First-principles data

monoclinic scandium oxide (ScO₂) [#12]; DFT-r2SCAN; volume of the unit cell 126.5 Å³; number of atoms in the cell 12
alpha-WB [I41/amd]; DFT-r2SCAN; unit cell volume 165.9 Å³; number of atoms in the cell 16
BaLa2Te3 [P-3m1]; r²SCAN+rVV10; conventional cell volume (6 atoms) 218.2 Å³
monoclinic HfO2 [P21/c]; PBE+D3; conventional cell volume 139.6 Å³; number of formula units Z 4
orthorhombic Ag₂GeSeS₂ [#36]; HSE06+D3; cell volume (Z = 4) 543.4 Å³
Ag2InScO4 [P-3m1]; MACE-MPA-0+D3(BJ) (machine-learned potential); cell volume 115.7 Å³; number of formula units Z 1; volume per atom 14.46 Å³
tetragonal KGaPo₂ [#140]; DFT-HSE06; unit cell volume (16 atoms) 563.2 Å³
CaPdCoAs2 [P-4m2]; PET-OMat-S (machine-learned potential); unit cell volume 90.75 Å³; number of atoms in the cell 5
Cd2SSe [P3m1]; DFT-PBE; unit-cell volume 111.7 Å³; number of formula units Z 1; volume per atom 27.93 Å³
orthorhombic lead tin sulfide (PbSnS₂) [#26]; rev-vdW-DF2; cell volume 207.0 Å³; number of atoms in the cell 8
monoclinic barium palladium tin antimonide (BaPd₂SnSb) [#11]; DFT-PBEsol; unit-cell volume (10 atoms) 235.6 Å³
monoclinic copper silver aluminum telluride (CuAgAl₂Te₄) [#5]; PET-MAD-S 1.6 (machine-learned potential); volume of the conventional unit cell 464.7 Å³; number of atoms in the cell 16
Sr2Ta2O7 [C2/m]; DFT-HSE06; conventional cell volume 392.2 Å³; number of formula units Z 2; volume per atom 17.83 Å³
RbY3(CN2)5 [Pnna]; DFT-r2SCAN; conventional cell volume 1242 Å³; number of formula units Z 4; volume per atom 16.34 Å³
tetragonal intermetallic U₂Rh₂In [#127]; DFT-r2SCAN (remark: doubtful); unit-cell volume 210.7 Å³; number of atoms in the cell 10
Lu2NiSiS6 [P4/mmm]; MACE-MPA-0 (machine-learned potential); cell volume (Z = 1) 186.3 Å³
orthorhombic intermetallic Ag₄CuNiSn₂ [#25]; DFT-r2SCAN; unit-cell volume (8 atoms) 135.7 Å³
beta-MoGe₂ [#139]; PET-OMat-S (machine-learned potential); conventional cell volume (6 atoms) 92.32 Å³
orthorhombic calcium platinum germanide (CaPtGe) [#62]; DFT-PBE; unit-cell volume 240.8 Å³; number of atoms in the cell 12; volume per atom 20.07 Å³
Lu3ZrTe4 [Pm-3m]; DFT-r2SCAN; cell volume 214.5 Å³; number of atoms in the cell 8
rhombohedral Laves phase Sm₂Rh₃Ga; DFT-r2SCAN; unit-cell volume (hexagonal axes, Z = 3) 327.1 Å³
Ta2NbMoP4 [Pmm2]; DFT-r2SCAN; unit-cell volume (Z = 1) 123.9 Å³; volume per atom 15.48 Å³
SnGe5Si2 [Pmm2]; GFN1-xTB (tight binding); cell volume V 196.5 Å³; number of atoms in the cell 8; volume per atom 24.56 Å³
orthorhombic cesium zinc gold selenide (CsZn₂AuSe₃) [#17]; DFT-r2SCAN; unit-cell volume (Z = 2) 380.7 Å³; volume per atom 27.19 Å³
hexagonal intermetallic TiAgSn [#194]; DFT-r2SCAN; unit cell volume (Z = 2) 113.1 Å³
tetragonal cerium thorium oxide (CeThO₄) [#123]; r²SCAN+rVV10; cell volume V 83.58 Å³; number of formula units Z 1
HfGeO4 [Pmn21]; DFT-PBEsol; unit cell volume 125.5 Å³; number of atoms in the cell 12
hexagonal intermetallic ZrAgIn [#187]; DFT-r2SCAN; cell volume V (9 atoms) 185.7 Å³; volume per atom 20.63 Å³
tetragonal Cu₂BeGeSe₄ [#121]; DFT-HSE06; unit cell volume (Z = 2) 327.2 Å³; volume per atom 20.45 Å³
rhombohedral calcium thallium lead bromide (CaTl₂PbBr₆) [#146]; DFT-r2SCAN; unit cell volume (hexagonal axes) 1110 Å³; number of atoms in the cell 30; volume per atom 37.01 Å³
monoclinic intermetallic AuAg₂Zn [#12]; DFT-PBEsol; unit-cell volume (8 atoms) 128.3 Å³
rhombohedral cadmium lead telluride (CdPbTe₂) [#160]; HISS; volume of the conventional unit cell (hexagonal axes) 965.4 Å³; number of atoms in the cell 24; volume per atom 40.23 Å³